Calculated properties

- BeAlAsTe (space group R3m, #160): r2SCAN with spin-orbit coupling bandgap computed using r2SCAN with SOC 1.83 eV